Calculated properties

formula; symmetry; theory; result
Cd4SnSiO8; I-4; DFT (PBEsol); "unit-cell volume 407.6 Å³; number of formula units Z 2"
C6H8N3O5Re; P-1; r²SCAN+rVV10; "unit-cell volume (46 atoms) 451.9 Å³; volume per atom 9.824 Å³"
Mn-Ir-Ni-In compound MnIrNiIn; F-43m; DFT (PBEsol); "cell volume V (16 atoms) 229.8 Å³; volume per atom 14.36 Å³"
hafnium selenide HfSe2; P42/nmc; PET-MAD-S 1.6 (machine-learned potential); cell volume V (6 atoms) 143.9 Å³
rubidium potassium lanthanum iodide RbK2LaI6; R3; r2SCAN meta-GGA; "unit cell volume (hexagonal axes) 1547 Å³; number of atoms in the cell 30; volume per atom 51.56 Å³"
Pt-Cu compound PtCu; P4/nmm; r²SCAN+SOC; cell volume V (4 atoms) 53.60 Å³
strontium tin titanium oxide Sr2SnTiO6; P4/mmm; DFT (PBE); "unit-cell volume 130.2 Å³; number of formula units Z 1"
HfSiO4; Ima2; r2SCAN meta-GGA; unit-cell volume (24 atoms) 596.6 Å³